- Ba2IP7 (space group P21/m, monoclinic), at 600 K: r2SCAN+rVV10 median mean free path Λ of thermal energy carriers 9.8 nm, median group speed of heat-conducting phonon modes 1.9 km s⁻¹, median relaxation time of heat-carrying phonons 4.9 ps
- BaC4O4 (space group I4/mcm, tetragonal), at 300 K: DFT (r2SCAN) median mean free path Λ of thermal energy carriers 37 nm, median group speed of heat-conducting phonon modes 2.4 km s⁻¹, median relaxation time of heat-carrying phonons 12 ps
- CdCu2S3SeSi (space group Cm, monoclinic), at 600 K: DFT (r2SCAN) median mean free path Λ of thermal energy carriers 62 nm, median group speed of heat-conducting phonon modes 2.4 km s⁻¹, median relaxation time of heat-carrying phonons 22 ps
- Ba2CoO6Te (space group Fm-3m, cubic), at 300 K: r2SCAN+U median mean free path Λ of thermal energy carriers 24 nm, median group speed of heat-conducting phonon modes 2.9 km s⁻¹, median relaxation time of heat-carrying phonons 8.1 ps
- 3R-CCl2Lu2, at 600 K: r2SCAN+rVV10 median mean free path Λ of thermal energy carriers 25 nm, median group speed of heat-conducting phonon modes 2.4 km s⁻¹, median relaxation time of heat-carrying phonons 7.4 ps
- CsKNaSb (space group P-3m1, trigonal), at 300 K: r2SCAN+rVV10 median mean free path Λ of thermal energy carriers 15 nm, median group speed of heat-conducting phonon modes 1.5 km s⁻¹, median relaxation time of heat-carrying phonons 9.2 ps
- F10Gd3Rb (space group P63mc, hexagonal), at 300 K: DFT (r2SCAN) median mean free path Λ of thermal energy carriers 37 nm, median group speed of heat-conducting phonon modes 2.2 km s⁻¹, median relaxation time of heat-carrying phonons 13 ps
- CuAuGa2O4 (space group P-6m2), at 600 K: DFT (r2SCAN) median mean free path Λ of thermal energy carriers 32 nm, median group speed of heat-conducting phonon modes 2.9 km s⁻¹, median relaxation time of heat-carrying phonons 12 ps
- Ag2MgS4Si (space group I-42m, tetragonal), at 300 K: DFT (r2SCAN) median mean free path Λ of thermal energy carriers 4.1 nm, median group speed of heat-conducting phonon modes 1.9 km s⁻¹, median relaxation time of heat-carrying phonons 2.7 ps
- CoCO3 (space group Pnma), at 300 K: r2SCAN+U median mean free path Λ of thermal energy carriers 19 nm, median group speed of heat-conducting phonon modes 3.3 km s⁻¹, median relaxation time of heat-carrying phonons 4.6 ps
- ZnNiF4 (space group Cmmm), at 300 K: r2SCAN+U median mean free path Λ of thermal energy carriers 16 nm, median group speed of heat-conducting phonon modes 2.8 km s⁻¹, median relaxation time of heat-carrying phonons 5.0 ps
- D019 MoRh3 (space group P63/mmc, hexagonal), at 300 K: DFT (r2SCAN) median mean free path Λ of thermal energy carriers 25 nm, median group speed of heat-conducting phonon modes 2.0 km s⁻¹, median relaxation time of heat-carrying phonons 13 ps
- AuCrS4 (space group P2/m, monoclinic), at 300 K: DFT (r2SCAN) median mean free path Λ of thermal energy carriers 82 nm, median group speed of heat-conducting phonon modes 2.4 km s⁻¹, median relaxation time of heat-carrying phonons 35 ps
- CrGaO4Zn (space group Imma, orthorhombic), at 600 K: r2SCAN+U median mean free path Λ of thermal energy carriers 83 nm, median group speed of heat-conducting phonon modes 3.8 km s⁻¹, median relaxation time of heat-carrying phonons 17 ps
- AsBeGeP (space group Cc, monoclinic), at 300 K: DFT (r2SCAN) median mean free path Λ of thermal energy carriers 410 nm, median group speed of heat-conducting phonon modes 3.3 km s⁻¹, median relaxation time of heat-carrying phonons 110 ps
- In2SiTe (space group I-42d, tetragonal), at 300 K: r2SCAN+rVV10 median mean free path Λ of thermal energy carriers 100 nm, median group speed of heat-conducting phonon modes 1.7 km s⁻¹, median relaxation time of heat-carrying phonons 55 ps
- double perovskite CaIrO6Sr2, at 300 K: DFT (r2SCAN) median mean free path Λ of thermal energy carriers 30 nm, median group speed of heat-conducting phonon modes 2.9 km s⁻¹, median relaxation time of heat-carrying phonons 10 ps
- AuBa2O6Y (space group Fm-3m, cubic), at 300 K: DFT (r2SCAN) median mean free path Λ of thermal energy carriers 10 nm, median group speed of heat-conducting phonon modes 2.8 km s⁻¹, median relaxation time of heat-carrying phonons 4.4 ps
- AlO6ScW (space group P-31c, trigonal), at 300 K: DFT (r2SCAN) median mean free path Λ of thermal energy carriers 40 nm, median group speed of heat-conducting phonon modes 3.2 km s⁻¹, median relaxation time of heat-carrying phonons 8.0 ps
- Al2Sb2Sr (space group R-3m, rhombohedral), at 300 K: r2SCAN+rVV10 median mean free path Λ of thermal energy carriers 44 nm, median group speed of heat-conducting phonon modes 2.2 km s⁻¹, median relaxation time of heat-carrying phonons 19 ps
- Li2CoGeS4 (space group Pc), at 600 K: DFT (r2SCAN) median mean free path Λ of thermal energy carriers 43 nm, median group speed of heat-conducting phonon modes 2.4 km s⁻¹, median relaxation time of heat-carrying phonons 17 ps
- Ba3O9TiZr2 (space group P-3m1, trigonal), at 600 K: DFT (r2SCAN) median mean free path Λ of thermal energy carriers 2.1 nm, median group speed of heat-conducting phonon modes 3.2 km s⁻¹, median relaxation time of heat-carrying phonons 1.3 ps
- GeLi2MgO4 (space group Pmn21, orthorhombic), at 600 K: DFT (r2SCAN) median mean free path Λ of thermal energy carriers 20 nm, median group speed of heat-conducting phonon modes 3.4 km s⁻¹, median relaxation time of heat-carrying phonons 5.8 ps
- SrAl2Sb2O7 (space group R32), at 600 K: DFT (r2SCAN) median mean free path Λ of thermal energy carriers 12 nm, median group speed of heat-conducting phonon modes 2.4 km s⁻¹, median relaxation time of heat-carrying phonons 5.1 ps
- BaYAgO3 (space group P21/m), at 600 K: DFT (r2SCAN) median mean free path Λ of thermal energy carriers 11 nm, median group speed of heat-conducting phonon modes 2.0 km s⁻¹, median relaxation time of heat-carrying phonons 5.6 ps
- O7Sn2Zn3 (space group Cmc21, orthorhombic), at 600 K: DFT (r2SCAN) median mean free path Λ of thermal energy carriers 35 nm, median group speed of heat-conducting phonon modes 3.1 km s⁻¹, median relaxation time of heat-carrying phonons 9.4 ps
- ordered In0.5Ga0.5F3 (space group R-3, rhombohedral), at 300 K: DFT (r2SCAN) median mean free path Λ of thermal energy carriers 24 nm, median group speed of heat-conducting phonon modes 3.1 km s⁻¹, median relaxation time of heat-carrying phonons 8.0 ps
- CuSeO4 (space group P21/m), at 300 K: DFT (r2SCAN) median mean free path Λ of thermal energy carriers 13 nm, median group speed of heat-conducting phonon modes 2.6 km s⁻¹, median relaxation time of heat-carrying phonons 4.7 ps
- melilite-type Be2GeO7Pr2, at 600 K: DFT (r2SCAN) median mean free path Λ of thermal energy carriers 42 nm, median group speed of heat-conducting phonon modes 3.5 km s⁻¹, median relaxation time of heat-carrying phonons 12 ps
- Ca2O2S2Sn (space group C2/m, monoclinic), at 600 K: DFT (r2SCAN) median mean free path Λ of thermal energy carriers 6.0 nm, median group speed of heat-conducting phonon modes 2.7 km s⁻¹, median relaxation time of heat-carrying phonons 2.2 ps
- Au2O8Sr5 (space group I4/mmm, tetragonal), at 300 K: DFT (r2SCAN) median mean free path Λ of thermal energy carriers 23 nm, median group speed of heat-conducting phonon modes 2.9 km s⁻¹, median relaxation time of heat-carrying phonons 8.6 ps
- F6Mn2Zn (space group P42/mnm, tetragonal), at 300 K: r2SCAN+U median mean free path Λ of thermal energy carriers 13 nm, median group speed of heat-conducting phonon modes 2.6 km s⁻¹, median relaxation time of heat-carrying phonons 4.3 ps